Within DFT (r2SCAN), Sr2PrCu2GaO7 [Ima2] (remark: 4f levels left out) is found to have a calculated minimum direct band gap of 1.00 eV. tetragonal SrMg₁₄ZnO₁₆ [P4/mmm] was studied in hybrid DFT (HSE06), where its calculated bandgap equals 4.55 eV. A complex of magnesium incorporated on the zirconium sublattice and chlorine incorporated on the oxygen sublattice (Mg_Zr–Cl_O) in m-ZrO₂ was studied in PBE0 (remark: the host may rearrange around Cl_O–Mg_Zr(+1)), where its complex binding energy for (Cl_O–Mg_Zr)⁺ formed from Cl_O⁺ + Mg_Zr⁰ (energy cost of separating the pair) equals 1.33 eV. orthorhombic AgCoPdO₄ [Imma] (T/K = 300) was studied in r2SCAN+U, where its lattice contribution to the thermal conductivity along a within one grain of size 100 nm equals 6.7 W/mK, its lattice thermal conductivity κL of an individual 100 nm crystallite along the b axis equals 7.6 W/mK and its lattice thermal conductivity along the c axis within a single 100 nm grain equals 5.3 W/mK.